DFT results

Mg$_{2}$In$_{2}$O$_{5}$ [P6$_{3}$/mmc] by SCAN → formation enthalpy -2.27 eV/atom